[r2SCAN+U] NaCeP2O7 (space group Pnma): other spins edge below the valence band top = 2.36 eV, other spins edge above the conduction band bottom = 0.88 eV
[r2SCAN] UB3H12 (space group Fm-3c, No. 226): other spins edge below the valence band top = 3.99 eV, other spins edge above the conduction band bottom = 0.49 eV
[r2SCAN+U] V2(PO4)3 (space group P21/c): other spins edge below the valence band top = 1.07 eV, other spins edge above the conduction band bottom = 0.10 eV
[r2SCAN+rVV10] C16H12Br2CuN8 (space group P-1, No. 2): other spins edge below the valence band top = 0.48 eV, other spins edge above the conduction band bottom = 1.26 eV
[r2SCAN+U] NpSrTlBr6 (space group P-31c, No. 163): other spins edge below the valence band top = 0.84 eV, other spins edge above the conduction band bottom = 0.83 eV
[r2SCAN] Rb2CmF6 (space group P-62m, No. 189): other spins edge below the valence band top = 0.22 eV, other spins edge above the conduction band bottom = 3.04 eV
[r2SCAN+U] BaBi2CoO10P2 (space group P2_1/c, No. 14): other spins edge below the valence band top = 0.27 eV, other spins edge above the conduction band bottom = 0.01 eV